## rutile-type silicon(IV) oxide
HSEsol results
cell volume (6 atoms): 45.78 Å³
volume per atom: 7.630 Å³

## LiLa2IrO6 (P21/c, no. 14)
DFT-PBE results
cell volume (Z = 2): 253.4 Å³